Computed values

We ran HSE06 hybrid DFT on the (010) surface plane of HgGeSe (#31) (Hg-terminated, with Ge beneath, from the bulk band edges) and found that its surface electron affinity is 4.10 eV.
We ran r2SCAN meta-GGA on the (11-20) surface plane of La₃MnFeS₇ (#173) (La-terminated, with LaS₂ beneath, from the bulk band edges) and found that its surface electron affinity is 2.74 eV.